Ba2SrTe7Th (Imm2, no. 44) (temperature: 300) was studied in self-consistent phonons (a learned potential corrected by r2SCAN+rVV10, on DFT's structure as the potential relaxed it when warm), where its lowest static mode wavenumber in the superlattice at 300 K from SCPH using an r2SCAN-corrected machine-learned force field equals 21 cm-1, its static-limit frequency of the lowest-lying mode that doubles the unit cell, from SCPH at 300 K with a machine-learned potential corrected to the r2SCAN level equals 25 cm-1, its static SCPH frequency of the lowest zone-center optical mode at 300 K using an r2SCAN-corrected MLIP equals 27 cm-1, its lowest optical ω_static(Γ), if polar (SCPH, 300 K, r2SCAN-corrected MLP) equals 27 cm-1, its SCPH anharmonicity parameter σ at T = 300 K with quantum nuclear motion, using an interatomic potential corrected to the r2SCAN level equals 0.26 and its SCPH atomic volume at 300 K using an r2SCAN-corrected potential equals 37.87 Å3/atom.